Simulation summary

formula & symmetry & method & result \\
\hline
Y4CoSc3W4O24 & P1 & r²SCAN+rVV10 & volume of the conventional unit cell (36 atoms) 422.3 Å³ \\
YReSi & P4/nmm & PET-OMat-S (machine-learned potential) & unit-cell volume (Z = 2) 114.6 Å³; volume per atom 19.11 Å³ \\
MgGa2Te2Se2 & C2 & WC & cell volume (14 atoms) 400.7 Å³ \\
InTaN2O & C2/m & MACE-MPA-0 (machine-learned potential) & volume of the unit cell (Z = 4) 248.1 Å³ \\
Ti3Ru2Al & P4/mmm & PET-OMat-S (machine-learned potential) & unit cell volume (6 atoms) 90.46 Å³ \\
Pt3SSe5 & P3m1 & PBE+D3(BJ) & conventional cell volume 173.9 Å³; number of atoms in the cell 9 \\
NaLiMg2F6 & R3 & PBEsol & unit cell volume (hexagonal axes) 327.0 Å³; number of formula units Z 3; volume per atom 10.90 Å³ \\
Cs3TaO4 & I-42m & PBEsol & volume of the conventional unit cell (16 atoms) 428.7 Å³; volume per atom 26.79 Å³ \\
ZrAuGa & F-43m & HSE06 & unit cell volume 245.2 Å³; number of atoms in the cell 12; volume per atom 20.43 Å³ \\
ordered Zr0.5Ti0.5Si & Pmmm & RPBE & unit cell volume 67.10 Å³; number of atoms in the cell 4 \\
Zr3MoIn2C2 & P3m1 & PET-MAD-S 1.6 (machine-learned potential) & volume of the unit cell 138.9 Å³; number of formula units Z 1 \\
SrMgSi & P-6m2 & PET-MAD-S 1.6 (machine-learned potential) & unit cell volume 83.82 Å³; number of formula units Z 1 \\
ordered Zr0.5Ti0.5N & P-6m2 & MACE-MPA-0 (machine-learned potential) & unit cell volume (4 atoms) 43.33 Å³; volume per atom 10.83 Å³ \\
ordered Sc0.75Al0.25N & Pmmm & LDA & unit-cell volume (8 atoms) 82.06 Å³ \\
LaCoGe3 & I4mm & optB88-vdW & unit cell volume 189.6 Å³; number of atoms in the cell 10 \\
stannous fluoride (SnF2) & Fm-3m & PBE & volume of the unit cell 205.2 Å³; number of formula units Z 4 \\
Hf2ZrS2Se2Te2 & C2/m & r²SCAN+D3(BJ) & cell volume 483.1 Å³; number of formula units Z 2; volume per atom 26.84 Å³ \\
ordered In0.75Al0.25P0.5Sb0.5 & Cmm2 & PET-OMAD-S (machine-learned potential) & unit cell volume 452.3 Å³; number of atoms in the cell 16 \\
Li2HgHF6 & C2/m & r2SCAN & cell volume V 213.9 Å³; number of formula units Z 2 \\
Pd3B7O13Br & R3 & r2SCAN & unit-cell volume (hexagonal axes) 1384 Å³; number of atoms in the cell 144 \\
Pd3In & Pm-3m & PET-MAD-S 1.6 (machine-learned potential) & conventional cell volume (4 atoms) 63.98 Å³; volume per atom 16.00 Å³ \\
HfGeSi2O8 & Immm & LDA & volume of the conventional unit cell 222.4 Å³; number of atoms in the cell 24; volume per atom 9.267 Å³ \\
ThPdSi & P6_3mc & r2SCAN & conventional cell volume 127.6 Å³; number of formula units Z 2 \\
Na3LiF2 & R-3m & r²SCAN+rVV10 & unit cell volume (hexagonal axes) 617.8 Å³; number of formula units Z 6; volume per atom 17.16 Å³ \\
Sr3Co2O6 & C2/c & r²SCAN+U & unit cell volume 556.2 Å³; number of atoms in the cell 44 \\
CdPb2Cl6 & P-31m & PBEsol & unit cell volume 255.0 Å³; number of atoms in the cell 9; volume per atom 28.33 Å³ \\
PtAg3Cu4 & Pmm2 & EAM (force field) & unit cell volume (Z = 1) 114.7 Å³; volume per atom 14.34 Å³ \\
Ba4Zn6TlCdSn8 & I-42m & HSE03 & unit cell volume 1090 Å³; number of formula units Z 2; volume per atom 27.25 Å³ \\
Mg2CdZn3Se6 & P3m1 & r2SCAN & unit cell volume 298.7 Å³; number of atoms in the cell 12 \\
NaSmTiO4 & P4/nmm & r2SCAN & conventional cell volume (14 atoms) 177.1 Å³ \\
Ga4SnBi2Te & I-42m & HSE06+D3 & volume of the unit cell 473.3 Å³; number of atoms in the cell 16 \\
HfZr3O8 & I-42m & SevenNet-l3i5 (machine-learned potential) & unit-cell volume 279.3 Å³; number of formula units Z 2 \\